Computed values

Li2PS4Tl (space group I-42m, No. 121)
functional: r2SCAN meta-GGA
electric field gradient Vzz at Li: 0.132 ×10²¹ V/m²
lithium electric field gradient (EFG) asymmetry parameter: 0.00
absolute value of eQV_zz/h at the lithium nucleus: 0.128 MHz
maximum lithium nuclear quadrupole resonance (NQR) frequency: 0.064 MHz
electric field gradient Vzz at Tl: 2.70 ×10²¹ V/m²
thallium electric field gradient (EFG) asymmetry parameter: 0.00

Br2FNp (space group R3m, No. 160)
functional: r²SCAN+rVV10
electric field gradient Vzz at F: -5.78 ×10²¹ V/m²
fluorine electric field gradient (EFG) asymmetry parameter: 0.00

CaO4Pd3 (space group Pm-3n, No. 223)
functional: r2SCAN meta-GGA
electric field gradient Vzz at Ca: 0.00 ×10²¹ V/m²
electric field gradient Vzz at O: -12.6 ×10²¹ V/m²
oxygen electric field gradient (EFG) asymmetry parameter: 0.00
absolute value of eQV_zz/h at the oxygen nucleus: 7.78 MHz
maximum oxygen nuclear quadrupole resonance (NQR) frequency: 2.33 MHz

GeNi2Rh (space group P21, No. 4)
functional: r2SCAN meta-GGA
electric field gradient Vzz at Rh: -2.16 ×10²¹ V/m²
rhodium electric field gradient (EFG) asymmetry parameter: 0.66
electric field gradient Vzz at Ge: -3.19 ×10²¹ V/m²
germanium electric field gradient (EFG) asymmetry parameter: 0.82
absolute value of eQV_zz/h at the germanium nucleus: 15.1 MHz
maximum germanium nuclear quadrupole resonance (NQR) frequency: 2.37 MHz

Ba2HO9V3 (space group P21/m, No. 11)
functional: r²SCAN+U
electric field gradient Vzz at H: 3.26 ×10²¹ V/m²
hydrogen electric field gradient (EFG) asymmetry parameter: 0.03
absolute value of eQV_zz/h at the hydrogen nucleus: 0.225 MHz
maximum hydrogen nuclear quadrupole resonance (NQR) frequency: 0.170 MHz

Ag2Al2Ba (space group P4/nmm, No. 129)
functional: r2SCAN meta-GGA
electric field gradient Vzz at Ba: 0.62 ×10²¹ V/m²
barium electric field gradient (EFG) asymmetry parameter: 0.00
absolute value of eQV_zz/h at the barium nucleus: 3.55 MHz
maximum barium nuclear quadrupole resonance (NQR) frequency: 1.78 MHz

Ba5Ga5Si (space group P-6m2, No. 187)
functional: r2SCAN meta-GGA
electric field gradient Vzz at Si: -0.31 ×10²¹ V/m²
silicon electric field gradient (EFG) asymmetry parameter: 0.00

CaCsS4V (space group P21/m, No. 11)
functional: r²SCAN+rVV10
electric field gradient Vzz at Cs: 5.07 ×10²¹ V/m²
cesium electric field gradient (EFG) asymmetry parameter: 0.81
absolute value of eQV_zz/h at the cesium nucleus: 0.421 MHz
maximum cesium nuclear quadrupole resonance (NQR) frequency: 0.084 MHz
electric field gradient Vzz at Ca: 2.05 ×10²¹ V/m²
calcium electric field gradient (EFG) asymmetry parameter: 0.57

Co2La2Mg (space group P4/mbm, No. 127)
functional: r2SCAN meta-GGA
electric field gradient Vzz at La: 4.32 ×10²¹ V/m²
lanthanum electric field gradient (EFG) asymmetry parameter: 0.80
absolute value of eQV_zz/h at the lanthanum nucleus: 21.5 MHz
maximum lanthanum nuclear quadrupole resonance (NQR) frequency: 4.30 MHz
electric field gradient Vzz at Mg: 0.65 ×10²¹ V/m²
magnesium electric field gradient (EFG) asymmetry parameter: 0.00

AlCoGaO4 (space group P41, No. 76)
functional: r²SCAN+U
electric field gradient Vzz at Co: 10.6 ×10²¹ V/m²
cobalt electric field gradient (EFG) asymmetry parameter: 0.75
absolute value of eQV_zz/h at the cobalt nucleus: 108 MHz
maximum cobalt nuclear quadrupole resonance (NQR) frequency: 21.7 MHz
electric field gradient Vzz at Ga: 1.89 ×10²¹ V/m²
gallium electric field gradient (EFG) asymmetry parameter: 0.96

C5SSc12 (space group C2/m, No. 12)
functional: r2SCAN meta-GGA
electric field gradient Vzz at S: 1.54 ×10²¹ V/m²
sulfur electric field gradient (EFG) asymmetry parameter: 0.00
absolute value of eQV_zz/h at the sulfur nucleus: 2.58 MHz
maximum sulfur nuclear quadrupole resonance (NQR) frequency: 1.29 MHz

Cr2Ni6Pd (space group C2/m, No. 12)
functional: r2SCAN meta-GGA
electric field gradient Vzz at Cr: 0.83 ×10²¹ V/m²
chromium electric field gradient (EFG) asymmetry parameter: 0.57
absolute value of eQV_zz/h at the chromium nucleus: 2.99 MHz
maximum chromium nuclear quadrupole resonance (NQR) frequency: 1.58 MHz
electric field gradient Vzz at Pd: -6.34 ×10²¹ V/m²
palladium electric field gradient (EFG) asymmetry parameter: 0.23

Cs2PdSe8 (space group I41/acd, No. 142)
functional: r²SCAN+rVV10
electric field gradient Vzz at Cs: 8.31 ×10²¹ V/m²
cesium electric field gradient (EFG) asymmetry parameter: 0.41
absolute value of eQV_zz/h at the cesium nucleus: 0.689 MHz
maximum cesium nuclear quadrupole resonance (NQR) frequency: 0.145 MHz

BF4HgNa (space group C2/m, No. 12)
functional: r2SCAN meta-GGA
electric field gradient Vzz at Na: -0.67 ×10²¹ V/m²
sodium electric field gradient (EFG) asymmetry parameter: 0.11
absolute value of eQV_zz/h at the sodium nucleus: 1.68 MHz
maximum sodium nuclear quadrupole resonance (NQR) frequency: 0.843 MHz
boron electric field gradient (EFG) asymmetry parameter: 0.78

Zr3Cu4Zn2 (space group P-3m1)
functional: r2SCAN meta-GGA
electric field gradient Vzz at Zn: -2.26 ×10²¹ V/m²
zinc electric field gradient (EFG) asymmetry parameter: 0.00
absolute value of eQV_zz/h at the zinc nucleus: 6.65 MHz
maximum zinc nuclear quadrupole resonance (NQR) frequency: 2.00 MHz

AgNiO(AsO4) (space group P-1)
functional: r²SCAN+U
electric field gradient Vzz at Ag: -8.32 ×10²¹ V/m²
silver electric field gradient (EFG) asymmetry parameter: 0.57
electric field gradient Vzz at Ni: -2.61 ×10²¹ V/m²
nickel electric field gradient (EFG) asymmetry parameter: 0.66
absolute value of eQV_zz/h at the nickel nucleus: 10.2 MHz
maximum nickel nuclear quadrupole resonance (NQR) frequency: 5.47 MHz

Ba2SrCaSb2O (space group Immm)
functional: r²SCAN+rVV10
electric field gradient Vzz at Ba: -0.55 ×10²¹ V/m²
barium electric field gradient (EFG) asymmetry parameter: 0.07
absolute value of eQV_zz/h at the barium nucleus: 3.14 MHz
maximum barium nuclear quadrupole resonance (NQR) frequency: 1.57 MHz
electric field gradient Vzz at Sr: -9.01 ×10²¹ V/m²
strontium electric field gradient (EFG) asymmetry parameter: 0.02

D022 Ni3V
functional: r2SCAN meta-GGA
electric field gradient Vzz at V: 0.00 ×10²¹ V/m²

Al2Cu9Zr3 (space group Immm, No. 71)
functional: r2SCAN meta-GGA
electric field gradient Vzz at Al: -2.08 ×10²¹ V/m²
aluminum electric field gradient (EFG) asymmetry parameter: 0.40
absolute value of eQV_zz/h at the aluminum nucleus: 7.37 MHz
maximum aluminum nuclear quadrupole resonance (NQR) frequency: 2.15 MHz

MgRh2Zn2 (space group P4/mbm)
functional: r2SCAN meta-GGA
electric field gradient Vzz at Mg: 0.98 ×10²¹ V/m²
magnesium electric field gradient (EFG) asymmetry parameter: 0.00
absolute value of eQV_zz/h at the magnesium nucleus: 4.73 MHz
maximum magnesium nuclear quadrupole resonance (NQR) frequency: 1.42 MHz
electric field gradient Vzz at Rh: -5.94 ×10²¹ V/m²
rhodium electric field gradient (EFG) asymmetry parameter: 0.22

CaF5Sb (space group Pbcm, No. 57)
functional: r2SCAN meta-GGA
electric field gradient Vzz at Ca: 1.45 ×10²¹ V/m²
calcium electric field gradient (EFG) asymmetry parameter: 0.47
absolute value of eQV_zz/h at the calcium nucleus: 1.43 MHz
maximum calcium nuclear quadrupole resonance (NQR) frequency: 0.300 MHz
electric field gradient Vzz at Sb: -33.1 ×10²¹ V/m²
antimony electric field gradient (EFG) asymmetry parameter: 0.28

BRh6Sb2 (space group C2/m, No. 12)
functional: r2SCAN meta-GGA
electric field gradient Vzz at B: 0.05 ×10²¹ V/m²
boron electric field gradient (EFG) asymmetry parameter: 0.68
absolute value of eQV_zz/h at the boron nucleus: 0.048 MHz
maximum boron nuclear quadrupole resonance (NQR) frequency: 0.026 MHz
electric field gradient Vzz at Sb: -6.07 ×10²¹ V/m²
antimony electric field gradient (EFG) asymmetry parameter: 0.21

Na2Ti(PO4)2 (space group P-3)
functional: r2SCAN meta-GGA
electric field gradient Vzz at Na: -1.72 ×10²¹ V/m²
sodium electric field gradient (EFG) asymmetry parameter: 0.00
absolute value of eQV_zz/h at the sodium nucleus: 4.34 MHz
maximum sodium nuclear quadrupole resonance (NQR) frequency: 2.17 MHz
electric field gradient Vzz at Ti: -0.39 ×10²¹ V/m²
titanium electric field gradient (EFG) asymmetry parameter: 0.00

UHBr2 (space group P63/mmc)
functional: r²SCAN+rVV10
electric field gradient Vzz at H: -0.43 ×10²¹ V/m²
hydrogen electric field gradient (EFG) asymmetry parameter: 0.09
absolute value of eQV_zz/h at the hydrogen nucleus: 0.030 MHz
maximum hydrogen nuclear quadrupole resonance (NQR) frequency: 0.023 MHz
electric field gradient Vzz at Br: 3.00 ×10²¹ V/m²
bromine electric field gradient (EFG) asymmetry parameter: 0.03

Gd3Ru (space group Pnma, No. 62)
functional: r2SCAN meta-GGA
electric field gradient Vzz at Ru: 5.90 ×10²¹ V/m²
ruthenium electric field gradient (EFG) asymmetry parameter: 0.73
absolute value of eQV_zz/h at the ruthenium nucleus: 65.6 MHz
maximum ruthenium nuclear quadrupole resonance (NQR) frequency: 18.1 MHz

CrCuSe4Ti (space group Imma, No. 74)
functional: r2SCAN meta-GGA
electric field gradient Vzz at Cu: -1.05 ×10²¹ V/m²
copper electric field gradient (EFG) asymmetry parameter: 0.72
absolute value of eQV_zz/h at the copper nucleus: 5.61 MHz
maximum copper nuclear quadrupole resonance (NQR) frequency: 3.04 MHz
electric field gradient Vzz at Cr: -1.01 ×10²¹ V/m²
chromium electric field gradient (EFG) asymmetry parameter: 0.80

TiNbCo (space group Cmcm)
functional: r2SCAN meta-GGA
electric field gradient Vzz at Ti: 0.62 ×10²¹ V/m²
titanium electric field gradient (EFG) asymmetry parameter: 0.86
absolute value of eQV_zz/h at the titanium nucleus: 3.72 MHz
maximum titanium nuclear quadrupole resonance (NQR) frequency: 0.734 MHz
electric field gradient Vzz at Nb: 0.92 ×10²¹ V/m²
niobium electric field gradient (EFG) asymmetry parameter: 0.51

Li3Ag3ZnF8 (space group R-3m)
functional: r2SCAN meta-GGA
electric field gradient Vzz at Zn: 1.22 ×10²¹ V/m²
zinc electric field gradient (EFG) asymmetry parameter: 0.00
absolute value of eQV_zz/h at the zinc nucleus: 3.59 MHz
maximum zinc nuclear quadrupole resonance (NQR) frequency: 1.08 MHz

Au2CaGaIn (space group P4/nmm, No. 129)
functional: r2SCAN meta-GGA
electric field gradient Vzz at Ca: 1.06 ×10²¹ V/m²
calcium electric field gradient (EFG) asymmetry parameter: 0.00
absolute value of eQV_zz/h at the calcium nucleus: 1.05 MHz
maximum calcium nuclear quadrupole resonance (NQR) frequency: 0.225 MHz
electric field gradient Vzz at In: -3.93 ×10²¹ V/m²
indium electric field gradient (EFG) asymmetry parameter: 0.00

Ag2F9K3Mg (space group P4/mmm, No. 123)
functional: r2SCAN meta-GGA
electric field gradient Vzz at Ag: -5.40 ×10²¹ V/m²
silver electric field gradient (EFG) asymmetry parameter: 0.00
electric field gradient Vzz at Mg: -2.01 ×10²¹ V/m²
magnesium electric field gradient (EFG) asymmetry parameter: 0.00
absolute value of eQV_zz/h at the magnesium nucleus: 9.67 MHz
maximum magnesium nuclear quadrupole resonance (NQR) frequency: 2.90 MHz

ScZr2Ru (space group P4mm)
functional: r2SCAN meta-GGA
electric field gradient Vzz at Sc: 0.24 ×10²¹ V/m²
scandium electric field gradient (EFG) asymmetry parameter: 0.00
absolute value of eQV_zz/h at the scandium nucleus: 1.29 MHz
maximum scandium nuclear quadrupole resonance (NQR) frequency: 0.276 MHz
electric field gradient Vzz at Ru: 2.64 ×10²¹ V/m²
ruthenium electric field gradient (EFG) asymmetry parameter: 0.00

AlC3Hf4 (space group P63/mmc, No. 194)
functional: r2SCAN meta-GGA
electric field gradient Vzz at Al: -5.01 ×10²¹ V/m²
aluminum electric field gradient (EFG) asymmetry parameter: 0.00
absolute value of eQV_zz/h at the aluminum nucleus: 17.8 MHz
maximum aluminum nuclear quadrupole resonance (NQR) frequency: 5.33 MHz